Computed values

We ran DFT-r2SCAN on SrBi2O4 [#12] and found that its cell volume is 532.3 Å³ and its number of formula units Z is 4.